{"formula": "ScGaO₃", "sg": "R3̄", "case": "n-type conduction", "xc": "r2SCAN + spin-orbit coupling", "Seebeck coefficient at 900 K (doping 1e+18 per cm³) [μV/K]": -862, "Seebeck coefficient at 900 K (doping 1e+19 per cm³) [μV/K]": -663, "Seebeck coefficient at 900 K (doping 1e+20 per cm³) [μV/K]": -465, "Seebeck coefficient at 900 K (doping 1e+21 per cm³) [μV/K]": -266}
{"formula": "Ge2As2Te5", "sg": "P-3m1", "case": "holes", "xc": "HSE06 + spin-orbit coupling", "Seebeck coefficient at 900 K (doping 1e+18 per cm³) [μV/K]": -24, "Seebeck coefficient at 900 K (doping 1e+19 per cm³) [μV/K]": 88, "Seebeck coefficient at 900 K (doping 1e+20 per cm³) [μV/K]": 266, "Seebeck coefficient at 900 K (doping 1e+21 per cm³) [μV/K]": 104}
{"formula": "Ba₃SrNb₂O₉", "sg": "P6₃/mmc", "case": "holes in the valence band", "xc": "HSE06 + spin-orbit coupling", "Seebeck coefficient at 900 K (doping 1e+18 per cm³) [μV/K]": 778, "Seebeck coefficient at 900 K (doping 1e+19 per cm³) [μV/K]": 580, "Seebeck coefficient at 900 K (doping 1e+20 per cm³) [μV/K]": 383, "Seebeck coefficient at 900 K (doping 1e+21 per cm³) [μV/K]": 195}
{"formula": "X1-LSO", "case": "n-type conduction", "xc": "HSE06 + spin-orbit coupling", "Seebeck coefficient at 900 K (doping 1e+18 per cm³) [μV/K]": -536, "Seebeck coefficient at 900 K (doping 1e+19 per cm³) [μV/K]": -339, "Seebeck coefficient at 900 K (doping 1e+20 per cm³) [μV/K]": -156}
{"formula": "barium magnesium pyrophosphate", "sg": "P2₁/c", "case": "n-type conduction", "xc": "r2SCAN + spin-orbit coupling", "Seebeck coefficient at 900 K (doping 1e+18 per cm³) [μV/K]": -554, "Seebeck coefficient at 900 K (doping 1e+19 per cm³) [μV/K]": -356, "Seebeck coefficient at 900 K (doping 1e+20 per cm³) [μV/K]": -171}
{"formula": "Ag2MgSnTe4", "sg": "I-42m", "case": "holes", "xc": "r2SCAN + spin-orbit coupling", "remark": "The undoped crystal's own electrons and holes change the coefficient by 10 μV/K or more up to 10¹⁹ per cm³ at 600 K and up to 10¹⁹ at 900 K, and the second set's often at heavier doping and lower temperature too. Those values, of which some even have their sign reversed, hang on the gap, and on giving electrons and holes the same relaxation time. r2SCAN usually makes a gap too narrow. HSE06 gives these bands a gap of 0.64 eV", "Seebeck coefficient at 900 K (doping 1e+18 per cm³) [μV/K]": -49, "Seebeck coefficient at 900 K (doping 1e+19 per cm³) [μV/K]": 127, "Seebeck coefficient at 900 K (doping 1e+20 per cm³) [μV/K]": 246, "Seebeck coefficient at 900 K (doping 1e+21 per cm³) [μV/K]": 117}
{"formula": "Y₄SnTe₄", "sg": "C2/m", "case": "holes in the valence band", "xc": "r2SCAN + spin-orbit coupling", "remark": "The undoped crystal's own electrons and holes change the coefficient by 10 μV/K or more up to 10²⁰ per cm³ at 300 K, up to 10²⁰ at 600 K and up to 10²⁰ at 900 K, and the second set's often at heavier doping and lower temperature too. Those values, of which some even have their sign reversed, hang on the overlap, and on giving electrons and holes the same relaxation time. r2SCAN can close a real gap. HSE06 gives these bands no gap", "Seebeck coefficient at 900 K (doping 1e+18 per cm³) [μV/K]": -51, "Seebeck coefficient at 900 K (doping 1e+19 per cm³) [μV/K]": -50, "Seebeck coefficient at 900 K (doping 1e+20 per cm³) [μV/K]": -30, "Seebeck coefficient at 900 K (doping 1e+21 per cm³) [μV/K]": 46}
{"formula": "KNaTeO₃·3H₂O", "sg": "P31c", "case": "n-type conduction", "xc": "HSE06 + spin-orbit coupling", "Seebeck coefficient at 900 K (doping 1e+18 per cm³) [μV/K]": -739, "Seebeck coefficient at 900 K (doping 1e+19 per cm³) [μV/K]": -541, "Seebeck coefficient at 900 K (doping 1e+20 per cm³) [μV/K]": -342, "Seebeck coefficient at 900 K (doping 1e+21 per cm³) [μV/K]": -142}